Simulation summary

Compound & Space group & Method & Isochoric molar heat capacity at 50 K [J/(mol K)] & Isochoric molar heat capacity at 100 K [J/(mol K)] & Isochoric molar heat capacity at 200 K [J/(mol K)] & Isochoric molar heat capacity at 298 K [J/(mol K)] & Isochoric molar heat capacity at 600 K [J/(mol K)] & Isochoric molar heat capacity at 1000 K [J/(mol K)] & experiment \\
\hline
B27 FeB & - & r²SCAN & 2.2 & 11.4 & 26.6 & 35.6 & 45.2 & 48.2 & heat capacity 50.2 J/(mol K) (orthorhombic, 298.15 K) \\
SrPF$_7$ & No. 2 & r²SCAN & 43.2 & 80.1 & 133.2 & 166.5 & 205.2 & 216.9 & - \\